Simulation summary

| Compound | Symmetry | Functional | RMS Fermi velocity vF,rms [10⁵ m/s] | Unscreened plasma frequency along a [eV] | Plasma frequency ωp along b [eV] | Drude plasma frequency for E ∥ c [eV] |
|---|---|---|---|---|---|---|
| orthorhombic Ga2 Ir1 Ni5 | Pbam | r2SCAN | 2.89 | 3.27 | 3.31 | 3.87 |
| orthorhombic Sn1 Y1 | Cmcm | r2SCAN | 5.11 | 2.20 | 2.86 | 5.20 |